Simulation summary

Task: estimate the r2SCAN result for the thulium scandium oxide TmSc3O6 in P21/m (remark: 4f moments left out).
Answer: magnetic moment 0.0 μB/atom

Q: What does r2SCAN give for the Ba-Ca-Mg-In compound BaCaMg2In4 in R-3m?
A: The plasma frequency is 3.39 eV, the rms Fermi velocity is 6.97 ×10⁵ m/s, the resistivity times mean free path is 31.6 ×10⁻¹⁶ Ω m², the lowest plasma frequency is 2.93 eV, the highest plasma frequency is 3.60 eV and the resistivity times mean free path along best axis is 29.1 ×10⁻¹⁶ Ω m².

Task: estimate the r2SCAN+U+rVV10 result for MnGe2F6 in C2/c.
Answer: calculated least direct gap 4.23 eV

Q: What does r2SCAN give for orthorhombic lead chromate (remark: has imaginary modes)?
A: The most imaginary phonon frequency is -54 cm-1, the highest phonon frequency is 984 cm-1 and the highest longitudinal phonon frequency at gamma is 984 cm-1.

Q: What does r2SCAN give for ScHf2Ni2 in P4/mbm?
A: The resistivity times mean free path along worst axis is 18.5 ×10⁻¹⁶ Ω m².

Task: estimate the r2SCAN result for the Sc-Zr-In compound Sc8Zr4In in C2/m.
Answer: magnetic moment 0.1 μB/atom

Task: estimate the AM05 result for the Fe-Ir-Zn compound Fe2IrZn in P4/mmm.
Answer: density of states within about 0.2 eV of the Fermi level 0.652 states/eV per atom, mean Fermi velocity 3.941 10⁵ m/s, spin polarisation near the Fermi level -28.65 % and largest spin moment on one atom 2.741 μB

Q: What does r2SCAN+U give for the thallium chromium fluoride Tl2CrF5 in P4/mmm?
A: The electrons per atom (filled shells, F 2p) is 5.6 and the band centre from the valence band top (filled shells, F 2p) is -3.73 eV.

Q: What does r2SCAN give for Fr2PtF6 in P-3m1?
A: The r2SCAN gap without the coupling is 3.28 eV.

Q: What does HSE06 give for AgMn3(BO3)4 in R32?
A: The sizes of the largest moments within atomic spheres (Mn) is 2.96 μB.

Q: What does an estimate of the branch point (r2SCAN) give for CaZn2As2 in P-3m1?
A: The height of the branch point above the valence-band top is 0.06 eV.

Q: What does r2SCAN+rVV10 give for Tl2UGeTe4 in P2/m?
A: The distance to the next valence band of its spin is 0.11 eV.